Calculated properties

Calculations on niobium iron antimonide (NbFeSb) (F-43m, cubic) with perturbation theory (r2SCAN) yield a clamped-ion permittivity ε∞ used for AMSET transport calculations of 22.0.
With perturbation theory (r2SCAN), we obtain for TlSbP2S6 (P2_1, monoclinic) a clamped-ion permittivity ε∞ used for AMSET transport calculations of 6.6.
Calculations on Cu2In2TeS3 (C2) with perturbation theory (r2SCAN) yield a clamped-ion permittivity ε∞ used for AMSET transport calculations of 10.1.
Calculations on molybdenum(IV) telluride (MoTe2) (R-3m, rhombohedral) (temperature: 600, bands: hse06, carriers: holes, doping: 19) with perturbation theory (r2SCAN) yield a clamped-ion permittivity ε∞ used for AMSET transport calculations of 15.2.
Calculations on ordered SnTe0.2S0.8 (Cc, monoclinic) (temperature: 600, bands: hse06, carriers: holes, doping: 19) with perturbation theory (r2SCAN) yield a clamped-ion permittivity ε∞ used for AMSET transport calculations of 11.6.
With perturbation theory (r2SCAN), we obtain for Sc3InS6 (C2/c, monoclinic) (temperature: 600, bands: hse06, carriers: holes, doping: 19) a clamped-ion permittivity ε∞ used for AMSET transport calculations of 7.1.
Calculations on PbThTe3 (Fddd) (temperature: 600, bands: hse06, carriers: holes, doping: 19) with perturbation theory (r2SCAN) yield a clamped-ion permittivity ε∞ used for AMSET transport calculations of 8.7.
Calculations on ordered Hg0.5Zn0.5Te (I-42d, tetragonal) (temperature: 600, bands: hse06, carriers: holes, doping: 19) with perturbation theory (r2SCAN) yield a clamped-ion permittivity ε∞ used for AMSET transport calculations of 10.5.
Calculations on rhombohedral germanium(II) telluride with perturbation theory (r2SCAN) yield a clamped-ion permittivity ε∞ used for AMSET transport calculations of 36.9.
Calculations on Mg3HgSe4 (P-43m) with perturbation theory (r2SCAN) yield a clamped-ion permittivity ε∞ used for AMSET transport calculations of 5.3.
Calculations on Cs4NbInP4 (I222, orthorhombic) (temperature: 900, bands: hse06, carriers: holes, doping: 19) with perturbation theory (r2SCAN) yield a clamped-ion permittivity ε∞ used for AMSET transport calculations of 5.4.
With perturbation theory (r2SCAN), we obtain for NaLuTe2 (R-3m) a clamped-ion permittivity ε∞ used for AMSET transport calculations of 6.6.
With perturbation theory (r2SCAN), we obtain for CuGa5Te8 (P-42m, tetragonal) a clamped-ion permittivity ε∞ used for AMSET transport calculations of 10.7.